{"compound": "tetragonal CaRu2P2", "space_group": "No. 139", "method": "r2SCAN", "highest phonon energy [meV]": 52}
{"compound": "ScAg2", "space_group": "I4/mmm", "method": "r2SCAN", "highest phonon energy [meV]": 30}
{"compound": "Y3RhIn5", "space_group": "P-62m", "method": "r2SCAN", "highest phonon energy [meV]": 23}
{"compound": "CsCl-type NdTl", "method": "r2SCAN", "highest phonon energy [meV]": 17}
{"compound": "full-Heusler Ni2HfSn", "space_group": "No. 225", "method": "PBEsol + spin-orbit coupling", "highest phonon energy [meV]": 24}
{"compound": "orthorhombic ZrRhSi", "space_group": "No. 62", "method": "r2SCAN", "highest phonon energy [meV]": 49}
{"compound": "tetragonal Sr2MgAu4Al3", "space_group": "No. 115", "method": "r2SCAN", "highest phonon energy [meV]": 35}
{"compound": "orthorhombic LuAlSi", "space_group": "No. 63", "method": "r2SCAN", "highest phonon energy [meV]": 47}